DFT results

Crystal, Space group, System, Functional, Remark, Result
Nb12Al3Sb, Pmmm, -, r2SCAN meta-GGA, -, Nb 4d projected DOS at the Fermi level (states/eV per Nb atom) 1.43; Al 3p projected DOS at the Fermi level (states/eV per Al atom) 0.43; Sb 5s projected DOS at the Fermi level (states/eV per Sb atom) 0.031; Sb 5p projected DOS at the Fermi level (states/eV per Sb atom) 0.20
YMgScS4, Imma, -, r2SCAN meta-GGA, -, electron DOS mass m_de 0.58 m_0; conduction band effective density of states N_c at 300 K 1.1e+19 cm^-3; CB1–CB2 separation 0.21 eV; m_h* 1.2 m_0; hole DOS effective mass 1.9 m_0; effective DOS N_v (T = 300 K) 6.5e+19 cm^-3
Tl2Ge2S5, C2/c, -, r2SCAN+rVV10, -, band gap pressure coefficient -123 meV/GPa; calculated ∂E_g/∂(ln V) 2.69 eV; bulk modulus 21.9 GPa
Al7BN8, Cm, -, r2SCAN meta-GGA, -, elastic modulus c46 9.5 GPa
In3AlAs4, P-43m, Cr on In's site, r2SCAN+rVV10 with HSE06 band edges, -, (+1/0) donor level above the valence band 0.31 eV; (+1/0) donor level below the conduction band 0.73 eV; (0/-1) acceptor level above the valence band 0.73 eV; (0/-1) acceptor level below the conduction band 0.30 eV
LaTi4N6, Cmcm, -, r2SCAN meta-GGA, -, lanthanum electric field gradient (V_zz) -12.5 ×10²¹ V/m²; η_Q(La) 0.75; absolute value of the nuclear quadrupole coupling constant of lanthanum 62.3 MHz; highest nuclear quadrupole resonance frequency of lanthanum 12.5 MHz
Cs2Bi2O5, P1, -2.25% uniaxial strain along [100], DFT (PBEsol), -, lattice parameter along the a axis 5.758 Å; length of lattice vector b 6.713 Å; c 6.968 Å; density 6.066 g/cm3; average nearest-neighbour interatomic distance 2.274 Å; minimum distance from Cs to its nearest neighbors 2.879 Å
PbNb4O6, P4/mmm, -, r2SCAN meta-GGA, -, density 7.88 g/cm3; energy above the convex hull of competing phases 135 meV/atom; atomisation energy per atom 6.36 eV atom⁻¹; density of states at the Fermi level 0.21 per eV per atom
K5AuBr4, C2/m, -, DFT (PBEsol), -, static ε_r 5.6
Y6MnSi2S14, P3, -, r2SCAN meta-GGA, -, volume per atom 20.8 A^3/atom
CeAsS, Pnma, -, r2SCAN meta-GGA, -, B_0 70 GPa
Pt3Se2, R32, -, r2SCAN meta-GGA, -, reflectivity for light of wavelength 450 nm 51 %; reflectivity for light of wavelength 550 nm 53 %; reflectivity for light of wavelength 633 nm 59 %; reflectivity for light of wavelength 650 nm 59 %
CdTeAt, C2/m, -, r2SCAN+rVV10, -, hull distance 30 meV/atom; density 6.49 g/cm3; formation energy E_f calculated with spin–orbit coupling (SOC) -0.350 eV atom⁻¹
Hf3GeO8, I-42m, "Al(Hf), 4d position, fractional coordinates 0, 0.5, 0.25", r2SCAN with HSE06 band edges, -, (0/-1) acceptor level above the valence band 0.90 eV; (0/-1) acceptor level below the conduction band 5.48 eV
Er2TeO6, P42/mnm, -, HSE06 hybrid DFT, 4f levels left out, calculated minimum direct band gap 4.69 eV; calculated SOC-corrected band gap 4.69 eV
Pd6B, Fddd, -, r2SCAN meta-GGA, -, volume per atom 14.0 A^3/atom
CuAgCl2, P-4m2, -, AM05, -, lowest ω_opt(Γ) (< 0 if imaginary) 28.91 1/cm
LaGaOSe2, Pca21, -, r2SCAN+rVV10, -, density 5.87 g/cm3; energy above the convex hull of competing phases -19 meV/atom; atomisation energy per atom 5.18 eV atom⁻¹
Na5NpTe4, Immm, -, r2SCAN+rVV10, -, volume per atom 33.9 A^3/atom
γ-GaSe, R3m, "Ga vacancy, site 3a at 0 0 0.1", r2SCAN+rVV10 with HSE06 band edges, further charges may be stable, (0/-1) acceptor level above the valence band 0.06 eV; (0/-1) acceptor level below the conduction band 1.78 eV; (-1/-2) double acceptor level above the valence band 1.47 eV; (-1/-2) double acceptor level below the conduction band 0.37 eV; (-2/-3) triple acceptor level above the valence band 1.59 eV; (-2/-3) triple acceptor level below the conduction band 0.25 eV
MgNiSi2O6, C2/c, -, r2SCAN+U, -, energy separation to the next valence band of the same spin 0.00 eV
Zn4O3S, I-42m, -, r2SCAN meta-GGA, -, volume per atom 13.5 A^3/atom
WPd6Pt, Amm2, -, r2SCAN meta-GGA, -, tungsten electric field gradient (V_zz) -12.5 ×10²¹ V/m²; η_Q(W) 0.28
CaSF, Cmce, at 600 K, r2SCAN meta-GGA, -, lattice thermal conductivity (k_L) 2.0 W m-1 K-1; lattice thermal conductivity κ_l in the absence of isotopic disorder 2.0 W m-1 K-1; phonon thermal conductivity κ_ph in grains of size 100 nm 1.8 W m-1 K-1; lattice thermal diffusivity 0.84 mm²/s; C_V 2.34 MJ/(m³ K); heat-capacity-weighted mean anharmonic linewidth relative to frequency (%) 6.5